Calculated properties

Crystal	Space group	Functional	Result
SrPd2In5	Immm	DFT-r2SCAN	plasma energy 4.8 eV; root mean square Fermi speed 0.86 ×10⁶ m/s; coupling weighted logarithmic mean phonon energy 9.2 meV; coupling weighted root mean square phonon energy 11 meV; lambda times mean square phonon energy 39 meV²; phonon energy below which half of lambda lies 9.3 meV
Sn₃Pd₂NiLa₃	P6̄2m, hexagonal	DFT-r2SCAN	plasma energy 2.0 eV; root mean square Fermi speed 0.40 ×10⁶ m/s; states of both spins at Fermi level 0.22 per eV per atom; electron phonon coupling lambda 0.13; transport electron phonon coupling 0.14; phonon energy below which half of the transport coupling lies 11 meV
ScZnSn	P63/mmc	DFT-r2SCAN	plasma energy 2.3 eV; root mean square Fermi speed 0.50 ×10⁶ m/s; coupling weighted logarithmic mean phonon energy 16 meV; coupling weighted root mean square phonon energy 19 meV; lambda times mean square phonon energy 43 meV²; phonon energy below which half of lambda lies 19 meV
Ti₄InN₃	P6₃/mmc, hexagonal	DFT-r2SCAN	plasma energy 1.7 eV; root mean square Fermi speed 0.24 ×10⁶ m/s; coupling weighted logarithmic mean phonon energy 33 meV; coupling weighted root mean square phonon energy 41 meV; lambda times mean square phonon energy 320 meV²; phonon energy below which half of lambda lies 32 meV
Mn₂TaB₄	Immm, orthorhombic	DFT-PBEsol	plasma energy (carriers by spin, majority) 3.1 eV; states at Fermi level (carriers by spin, majority) 0.14 per eV per atom; electron phonon coupling lambda (carriers by spin, majority) 0.18; transport electron phonon coupling (carriers by spin, majority) 0.19; plasma energy (carriers by spin, minority) 3.0 eV; states at Fermi level (carriers by spin, minority) 0.21 per eV per atom
ErGa6	P4/nbm	DFT-r2SCAN	plasma energy 4.8 eV; root mean square Fermi speed 1.01 ×10⁶ m/s; states of both spins at Fermi level 0.16 per eV per atom; electron phonon coupling lambda 0.58; transport electron phonon coupling 0.55; phonon energy below which half of the transport coupling lies 8.2 meV
tetradymite-type Hf₂PTe₂	-	DFT-r2SCAN	plasma energy (a) 4.5 eV; plasma energy (c) 1.4 eV
diniobium carbide	P3̄m1, trigonal	DFT-r2SCAN	plasma energy (a) 3.0 eV; plasma energy (c) 3.3 eV
Al₆AuCuY₂	P4mm, tetragonal	PBEsol with spin–orbit coupling	plasma energy 4.0 eV; root mean square Fermi speed 0.66 ×10⁶ m/s; coupling weighted logarithmic mean phonon energy 15 meV; coupling weighted root mean square phonon energy 22 meV; lambda times mean square phonon energy 120 meV²; phonon energy below which half of lambda lies 14 meV
D022 HfGa3	I4/mmm	DFT-r2SCAN	plasma energy 5.6 eV; root mean square Fermi speed 0.91 ×10⁶ m/s; states of both spins at Fermi level 0.24 per eV per atom; electron phonon coupling lambda 0.29; transport electron phonon coupling 0.31; phonon energy below which half of the transport coupling lies 15 meV
Ta₅Se₂	I4/mmm, tetragonal	PBEsol with spin–orbit coupling	plasma energy 3.6 eV; root mean square Fermi speed 0.39 ×10⁶ m/s; states of both spins at Fermi level 0.60 per eV per atom; electron phonon coupling lambda 0.52; transport electron phonon coupling 0.46; phonon energy below which half of the transport coupling lies 15 meV
Ta₂Te	P4/nmm, tetragonal	DFT-r2SCAN	plasma energy (a) 2.6 eV; plasma energy (c) 1.3 eV
AlCr₃Nb₂	R3̄m, rhombohedral	DFT-r2SCAN	plasma energy 4.3 eV; root mean square Fermi speed 0.42 ×10⁶ m/s; coupling weighted logarithmic mean phonon energy 23 meV; coupling weighted root mean square phonon energy 26 meV; lambda times mean square phonon energy 210 meV²; phonon energy below which half of lambda lies 24 meV
HfCu2P2	P-3m1	PBEsol with spin–orbit coupling	plasma energy 2.9 eV; root mean square Fermi speed 0.63 ×10⁶ m/s; states of both spins at Fermi level 0.12 per eV per atom; electron phonon coupling lambda 0.14; transport electron phonon coupling 0.16; phonon energy below which half of the transport coupling lies 16 meV
Pd₂DySi₂	I4/mmm, tetragonal	DFT-r2SCAN	plasma energy (a) 4.8 eV; plasma energy (c) 7.0 eV
CuAl2-type NiTa₂	I4/mcm, tetragonal	PBEsol with spin–orbit coupling	plasma energy 3.7 eV; root mean square Fermi speed 0.27 ×10⁶ m/s; coupling weighted logarithmic mean phonon energy 14 meV; coupling weighted root mean square phonon energy 17 meV; lambda times mean square phonon energy 190 meV²; phonon energy below which half of lambda lies 14 meV
Zn₄ZrSc₅	P4/mmm, tetragonal	DFT-r2SCAN	plasma energy 3.4 eV; root mean square Fermi speed 0.33 ×10⁶ m/s; states of both spins at Fermi level 0.81 per eV per atom; electron phonon coupling lambda 0.51; transport electron phonon coupling 0.61; phonon energy below which half of the transport coupling lies 13 meV
AlHf₃N	Cmcm, orthorhombic	PBEsol with spin–orbit coupling	plasma energy (a) 5.5 eV; plasma energy (b) 1.9 eV; plasma energy (c) 3.1 eV